Simulation summary

crystal	space group	functional	lowest optical phonon at the zone centre (negative if imaginary) [cm⁻¹]	electron-phonon coupling constant λ	electrons' mean free path at 300 K [nm]
Hf3VN4	Pmm2	PBEsol	129.4	0.608	3.077